Simulation summary

When hcp Co is calculated with DFT-LDA, the cell volume (2 atoms) is 20.03 Å³.

We ran EAM (force field) on Pt8CuAg (P4/m, #83) and found that its unit cell volume is 146.0 Å³ and its number of formula units Z is 1.

When ThTiF8 (Amm2, #38) is calculated with r²SCAN+rVV10, the unit-cell volume is 620.4 Å³ and the number of atoms in the cell is 40.

We ran GGA-PBEsol on Fe2Pd8Ni (C2/m, #12) and found that its cell volume V is 303.6 Å³ and its number of formula units Z is 2.

We ran r2SCAN meta-GGA on eta-carbide W4Fe2C and found that its conventional cell volume (Z = 16) is 1458 Å³.

We ran GGA-PBEsol on Mg3CdH6F2 (Amm2, #38) and found that its unit cell volume (24 atoms) is 260.4 Å³.

When CaAuIn2 (Cmcm, #63) is calculated with r2SCAN meta-GGA, the volume of the unit cell (16 atoms) is 378.2 Å³.

When La2PmCuS5 (Cmc2_1, #36) is calculated with r2SCAN meta-GGA, the cell volume is 815.4 Å³ and the number of formula units Z is 4.

When MoRu3 (P6_3/mmc, #194) is calculated with SevenNet-l3i5 (machine-learned potential), the unit cell volume (8 atoms) is 115.0 Å³ and the volume per atom is 14.37 Å³.

When PbSi5C6 (P3m1, #156) is calculated with GGA-PBE, the unit cell volume is 140.4 Å³ and the number of formula units Z is 1.

We ran r2SCAN meta-GGA on AcS (Fm-3m) and found that its cell volume V is 226.9 Å³, its number of formula units Z is 4 and its volume per atom is 28.36 Å³.

We ran r2SCAN meta-GGA on Li2Ni5Si3 (R-3m, #166) and found that its unit cell volume (hexagonal axes) is 314.1 Å³, its number of atoms in the cell is 30 and its volume per atom is 10.47 Å³.

When Ta4Nb4Ni3Pd (I4mm, #107) is calculated with GGA-PBEsol, the unit cell volume (Z = 2) is 373.1 Å³.

We ran HSE06 hybrid DFT on BiInO3 (Pcca, #54) and found that its volume of the conventional unit cell (Z = 4) is 317.0 Å³.

When In24NbV7O56 (Fmm2, #42) is calculated with r2SCAN meta-GGA, the unit cell volume is 4249 Å³ and the number of atoms in the cell is 352.

We ran r2SCAN meta-GGA on LuV31C31H (C2/m) and found that its cell volume is 1157 Å³ and its number of atoms in the cell is 128.

When La2YbS4 (I-42d) is calculated with r2SCAN meta-GGA, the unit cell volume is 649.3 Å³ and the number of atoms in the cell is 28.

We ran r²SCAN+rVV10 on Ba15SrTi16O48 (Imm2, #44) and found that its cell volume V is 2043 Å³ and its number of formula units Z is 2.

We ran GGA-PBEsol on Ba2Ni2Sn (C2/c, #15) and found that its unit cell volume (Z = 4) is 486.3 Å³.

When Hf2ZrTiN4 (P3m1, #156) is calculated with r2SCAN meta-GGA, the conventional cell volume (8 atoms) is 89.78 Å³.

When Hf2Si3S (Cmcm, #63) is calculated with r2SCAN meta-GGA, the unit-cell volume (Z = 4) is 394.8 Å³.

We ran r2SCAN meta-GGA on β-Ti and found that its volume of the conventional unit cell (2 atoms) is 34.41 Å³.

We ran r²SCAN+rVV10 on Ag2Te (Fd-3m) and found that its unit cell volume (72 atoms) is 1798 Å³.

When ZrTa5Si4 (P4/m, #83) is calculated with PET-OMat-S (machine-learned potential), the conventional cell volume is 162.7 Å³ and the number of atoms in the cell is 10.

We ran PET-MAD-S 1.6 (machine-learned potential) on HfZrTiN3 (P2_1/m, #11) and found that its unit cell volume (Z = 2) is 133.6 Å³ and its volume per atom is 11.13 Å³.

We ran r2SCAN meta-GGA on NaTl2ScF6 (Fm-3m, #225) and found that its cell volume V (40 atoms) is 630.4 Å³.

We ran GGA-PBEsol on BiVO4 (Cmmm, #65) and found that its unit cell volume (Z = 2) is 152.1 Å³.

We ran SOGGA on CaRhNiGe2 (I-4m2, #119) and found that its volume of the conventional unit cell (Z = 2) is 166.3 Å³.

When Co5Ni2In11 (P1, #1) is calculated with DFT-LDA, the conventional cell volume (18 atoms) is 302.9 Å³.

When In2CO (R-3m) is calculated with GGA-PBEsol, the unit-cell volume (hexagonal axes) is 352.7 Å³ and the number of formula units Z is 6.

We ran PET-OMAD-S (machine-learned potential) on InGaSb2 (Cm, #8) and found that its volume of the conventional unit cell is 755.2 Å³, its number of formula units Z is 6 and its volume per atom is 31.47 Å³.

We ran GGA-PBEsol on BaCaSn2O6 (P4/mmm) and found that its conventional cell volume is 135.9 Å³ and its number of formula units Z is 1.